Computed values

When NiSrO3 (P63mc, hexagonal) is calculated with LDA+U, the hole conductivity effective mass (directional harmonic mean) is 1.763 m₀. When a neutral Ir antisite on the W site (site 2 of 2) in Rh2IrW (Amm2, orthorhombic) (32-atom supercell) is calculated with DFT-r2SCAN, the density of states within about 0.4 eV of the Fermi energy is 0.788 states/eV per atom. We ran DFT-r2SCAN on Ca2B2O5 (P21/c, monoclinic) (absolute temperature 300 K) and found that its third-order force as a percentage of the second-order force for classical thermal displacements is 14, its 100 × τ_4ph⁻¹/τ_total⁻¹ for heat-carrying modes is 16 and its percentage contribution of tunneling to thermal conductivity is 15. We ran r2SCAN+rVV10 on InLa3Te6 (Cmc21, orthorhombic) and found that its number of 5d electrons per lanthanum atom in filled states is 1.8, its number of 4f electrons per lanthanum atom in filled states is 0.2, its lanthanum 4f band centre (filled states only, valence band top at zero) is -1.13 eV, its number of 5s electrons per indium atom in filled states is 1.1, its indium 5s band centre (filled states only, valence band top at zero) is -5.96 eV and its number of 5p electrons per indium atom in filled states is 1.7. We ran DFT-r2SCAN on Ag6TeO6 (R-3, rhombohedral) and found that its cell volume per atom is 14.3 Å³/atom. We ran DFT-HSE06 on a neutral vacant N site (next to 6 Nb) in Nb7TaN5 (Amm2, orthorhombic) (26-atom supercell) and found that its density of states within about 0.4 eV of the Fermi energy is 0.466 states/eV per atom. We ran r2SCAN+rVV10 on the InS(010) [Pnnm]/WSe2(0001) [P63/mmc] interface and found that its work of separation is 0.271 J m⁻², its minimum distance across the interface d_min is 3.47 Å and its interface dipole barrier is 0.320 eV. We ran r2SCAN+rVV10 shifted to the HSE06 gap on Ag2GeSiTe4 (Fmm2) and found that its real part of the refractive index for E ∥ a at 589 nm is 3.25, its refractive index n_b at 589 nm is 2.04 and its refractive index at 589 nm for light polarized along c is 3.53. We ran DFT-PBEsol on HfPdSi (Pnma) (+3% biaxial strain in the (001) plane) and found that its strain-induced change in total energy is 27.18 meV/atom and its mean in-plane stress σ_∥ (positive = tensile) is 8.834 GPa. We ran r2SCAN+rVV10 on Bi2Ba4P (C2/m, monoclinic) and found that its total magnetic moment per atom is 0.00 μB per atom. When YbCsGeS3 (Cmcm, orthorhombic) is calculated with r2SCAN+rVV10, the local magnetic moment on Yb is 0.18 Bohr magnetons. When the TiO2(100) [P42/mnm]/ZnSiO3(110) [C2/c] interface, lattice match 2 is calculated with r2SCAN+rVV10, the work of separation is 1.14 J m⁻², the minimum distance across the interface d_min is 1.82 Å and the interface dipole barrier is -0.152 eV. We ran r2SCAN+rVV10 on Ti2CaO5 (Pmmn, orthorhombic) and found that its total magnetic moment per atom is 0.00 μB per atom. We ran r2SCAN+rVV10 on C34H42Si4 (P-1, triclinic) and found that its cell volume per atom is 10.3 Å³/atom. When Cu(111) on TiO2-ended BaTiO3(001) (cubic perovskite structure) is calculated with r2SCAN+rVV10 (remark: this method failed a lab check: a work of adhesion's change between two substrates), the work of separation is 1.18 J m⁻², the effective work of adhesion min(W_sep, 2γ_metal) is 1.18 J m⁻² and the contact angle (CA) is 111 °. As measured, unstrained NbC0.5 (alloy, orthorhombic) has a band gap of 0 eV (a metal, no gap). When Nb2C (P-3m1, trigonal) (strained +2.4% in shear between [1-100] and [11-20]) is calculated with BLYP, the calculated energy band gap is 0.00 eV. When TiGaBa2Te5 (Cmc21, orthorhombic) is calculated with r2SCAN+rVV10, the titanium 3d band centre (filled states only, valence band top at zero) is -1.56 eV, the number of 5s electrons per tellurium atom in filled states is 1.8, the tellurium 5s band centre (filled states only, valence band top at zero) is -10.84 eV, the number of 5p electrons per tellurium atom in filled states is 4.8 and the tellurium 5p band centre (filled states only, valence band top at zero) is -2.36 eV. We ran DFT-r2SCAN on Cu4Pt4Rh (I4/mmm, tetragonal) and found that its lightness (L*) is 86, its CIELAB red-green coordinate a* is 1, its b* (CIELAB color) is 9 and its CIELAB chroma C* is 9. We ran r2SCAN + SOC on conduction electrons in Ga4SbAs3 (P-43m, cubic) (remark: The undoped crystal's own electrons and holes change the coefficient by 10 μV/K or more up to 10¹⁸ per cm³ at 900 K, and the second set's often at heavier doping and lower temperature too. Those values hang on the gap, and on giving electrons and holes the same relaxation time. r2SCAN usually makes a gap too narrow. HSE06 gives these bands a gap of 0.69 eV) and found that its (PF/τ)_max (300 K) is 3.7 ×10¹⁰ W/(m K² s), its (PF/τ)_max (600 K) is 14 ×10¹⁰ W/(m K² s) and its (PF/τ)_max (900 K) is 31 ×10¹⁰ W/(m K² s). When S vacancy in LaCuTeS (P21/c) is calculated with r2SCAN with HSE06 band edges (remark: further charges may be stable), the zero-phonon line (ZPL) for hole capture at q = +1 is 0.55 eV, the reorganisation energy λ for hole capture by a centre of charge +1 is 0.28 eV, the mean phonon energy of the q → q + 1 hole-capture transition with q = +1 is 14 meV, the HR factor S, lower limit (h⁺ capture, charge state +1) is 20.9 and the classical hole capture barrier from the configuration coordinate diagram (initial charge +1) is 0.06 eV. We ran r2SCAN+rVV10 on Ba3SiS5 (I4/mcm, tetragonal) and found that its mean Bader atomic volume of barium is 26.2 Å3, its mean Bader atomic volume of silicon is 5.3 Å3 and its mean Bader atomic volume of sulfur is 31.0 Å3. When SnInLa2 (Amm2, orthorhombic) is calculated with DFT-r2SCAN, the logarithmic derivative of the magnetic moment with respect to volume is 0.12 and the K is 54.3 GPa. We ran r2SCAN with HSE06 band edges on Be on B's site in Li3BN2 (P21/c) and found that its unpaired electron count at charge 0 is 1 and its unpaired electron count at charge -1 is 0.00. We ran DFT-r2SCAN on Zn2MgCa4 (R-3m, rhombohedral) and found that its spectral width of the hyperbolic regime is 0.00 eV and its mean interband ε″ (800–2500 nm) is 36. When Ru5Hf4Y (P4/mmm, tetragonal) is calculated with DFT-r2SCAN, the position of the reflectivity dip is 440 nm and the reflectivity at the dip is 43 %. When Ga3AlSbN3 (Pm) is calculated with DFT-PBEsol, the calculated energy band gap is 0.00 eV. We ran DFT-r2SCAN on ScAgSrS3 (P21/m, monoclinic) and found that its EFG tensor eigenvalue V_zz for Sc is -1.51 ×10²¹ V/m², its EFG asymmetry parameter η at the Sc site is 0.83, its magnitude of the Sc quadrupole coupling constant is 8.03 MHz and its position of the highest-frequency peak in the scandium NQR spectrum is 1.59 MHz. When Pd4Ti3Sb4 (I-42m, tetragonal) is calculated with DFT-r2SCAN, the ΔE(VB1–VB2) is 0.00 eV. When the (100) surface of LaPd5Si2 (Immm) (ending in LaPd5Si2 over LaPd5Si2) is calculated with DFT-r2SCAN, the direction-averaged surface stress (tensile positive) is 1.7 N/m. When AgRuTaO6 (P312) is calculated with DFT-r2SCAN, the cell volume per atom is 12.2 Å³/atom. We ran r2SCAN+rVV10 on TcBr4 (Pbca, orthorhombic) and found that its E_form is -0.57 eV/atom. When Rb3Ce2SnS6 (C2/m) is calculated with r2SCAN+rVV10, the number of 4p electrons per rubidium atom in filled states is 6.0, the centre of gravity of the occupied Rb 4p states with respect to the Fermi energy is -11.17 eV, the number of 5d electrons per cerium atom in filled states is 2.0, the number of 4f electrons per cerium atom in filled states is 1.1, the centre of gravity of the occupied Ce 4f states with respect to the Fermi energy is -0.84 eV and the number of 5s electrons per tin atom in filled states is 1.9.